First-principles data

With PET-OMat-S (machine-learned potential), we obtain for the (101) surface of NiCu4 in I4/mmm (9.9 Å film) a surface energy per unit area of 1.86 J/m^2. With r2SCAN meta-GGA, we obtain for the IrO6Sc2(110) surface in P42/mnm, #136 (terminated by O over 2 O, from the bulk band edges) a surface ionization potential (IP) of 6.76 eV. With r2SCAN meta-GGA, we obtain for Ca2SSe in P4/mmm, #123 a frequency of the highest phonon mode of 312 cm^-1, a highest longitudinal-optic mode frequency at the Brillouin zone centre of 312 cm^-1, a mean phonon frequency of 174 cm^-1, a Debye temperature θ_D from the average phonon frequency of 333 K, a largest phonon band gap of 0 cm^-1 and a vibrational energy at 0 K of 32.3 meV atom⁻¹. Calculations on MnPd2Zn in I4/mmm, #139 with r2SCAN meta-GGA (remark: metallic, and in good metals electrons carry most of the heat) yield a B/G ratio of 2.43, a longitudinal speed of sound of 4.92 km/s, a transverse wave speed c_T of 2.54 km/s, an average elastic wave velocity v_m of 2.84 km/s, a Θ_D of 348 K and a minimum phonon thermal conductivity of 0.94 W/m-K.